Calculated properties

Calculations on zinc germanium arsenide in No. 115 with r2SCAN+SOC (remark: The undoped crystal's own electrons and holes change the coefficient by 10 μV/K or more up to 10²⁰ per cm³ at 300 K, up to 10²⁰ at 600 K and up to 10²⁰ at 900 K, and the second set's often at heavier doping and lower temperature too. Those values, of which some even have their sign reversed, hang on the overlap, and on giving electrons and holes the same relaxation time. r2SCAN can close a real gap) yield an a-axis Seebeck coefficient α_a (undoped, T = 300 K) of 0 μV K⁻¹, an a-axis Seebeck coefficient α_a (undoped, T = 600 K) of -10 μV K⁻¹, an a-axis Seebeck coefficient α_a (undoped, T = 900 K) of -18 μV K⁻¹, a thermoelectric power of the undoped crystal parallel to the c axis at 300 K of 0 μV K⁻¹, a thermoelectric power of the undoped crystal parallel to the c axis at 600 K of 0 μV K⁻¹ and a thermoelectric power of the undoped crystal parallel to the c axis at 900 K of 2 μV K⁻¹. With HSE06+SOC, we obtain for defect chalcopyrite CdIn2Te4 in I-4 an intrinsic thermopower at 900 K of -429 μV K⁻¹. Calculations on ScRhTe in No. 216 with HSE06+SOC yield an intrinsic thermopower at 600 K of 214 μV K⁻¹ and an intrinsic thermopower at 900 K of 125 μV K⁻¹. Calculations on ReGaSi in No. 129 with r2SCAN+SOC (remark: The undoped crystal's own electrons and holes change the coefficient by 10 μV/K or more up to 10¹⁸ per cm³ at 300 K, up to 10¹⁹ at 600 K and up to 10²⁰ at 900 K, and the second set's often at heavier doping and lower temperature too. Those values hang on the gap, and on giving electrons and holes the same relaxation time. HSE06 gives these bands a gap of 0.63 eV) yield an a-axis Seebeck coefficient α_a (undoped, T = 300 K) of 298 μV K⁻¹, an a-axis Seebeck coefficient α_a (undoped, T = 600 K) of 162 μV K⁻¹, an a-axis Seebeck coefficient α_a (undoped, T = 900 K) of 126 μV K⁻¹, a thermoelectric power of the undoped crystal parallel to the c axis at 300 K of -720 μV K⁻¹, a thermoelectric power of the undoped crystal parallel to the c axis at 600 K of -509 μV K⁻¹ and a thermoelectric power of the undoped crystal parallel to the c axis at 900 K of -435 μV K⁻¹.